Simulation summary

compound; symmetry; method; result
La2CoGe; P21/m; r²SCAN; "nearest neighbours (La–Co) 2.39 Å; nearest neighbours (Co–Ge) 2.47 Å"
Sc3MnRh4; P4/mmm; r²SCAN; "nearest neighbours (Mn–Rh) 2.70 Å; nearest neighbours (Sc–Rh) 2.73 Å"
CrFe2Pd9; P4/mmm; r²SCAN; "nearest neighbours (Fe–Pd) 2.70 Å; nearest neighbours (Pd–Pd) 2.71 Å; nearest neighbours (Cr–Pd) 2.74 Å"
Rb2PmPuO6; Fm-3m; r²SCAN; "nearest neighbours (Pu–O) 2.01 Å; nearest neighbours (Pm–O) 2.34 Å; nearest neighbours (Rb–O) 3.08 Å"
YAu6Zn6; Immm; r²SCAN; "nearest neighbours (Zn–Zn) 2.60 Å; nearest neighbours (Au–Zn) 2.68 Å; nearest neighbours (Y–Au) 3.00 Å"
KHgNbBr6; P-31c; r2SCAN+rVV10; "nearest neighbours (Nb–Br) 2.54 Å; nearest neighbours (K–Br) 3.28 Å; nearest neighbours (Hg–Br) 3.35 Å"
V2CoRh9; P4/mmm; r²SCAN; "nearest neighbours (V–Rh) 2.61 Å; nearest neighbours (Rh–Rh) 2.65 Å; nearest neighbours (Co–Rh) 2.67 Å"
Tb2SnS5; Pbam; r²SCAN; "nearest neighbours (Sn–S) 2.56 Å; nearest neighbours (Tb–S) 2.74 Å"
CaCr2Se4; P2/m; r²SCAN; "nearest neighbours (Cr–Se) 2.52 Å; nearest neighbours (Ca–Se) 2.88 Å"
Rb2Ag2GeSe4; Fddd; r2SCAN+rVV10; "nearest neighbours (Ge–Se) 2.38 Å; nearest neighbours (Ag–Se) 2.49 Å; nearest neighbours (Rb–Se) 3.43 Å"
CePuVN4; P-1; r²SCAN; "nearest neighbours (V–N) 1.76 Å; nearest neighbours (Pu–N) 2.17 Å; nearest neighbours (Ce–N) 2.21 Å"
YPu2F8; C2/m; r2SCAN+U; "nearest neighbours (Y–F) 2.15 Å; nearest neighbours (Pu–F) 2.35 Å"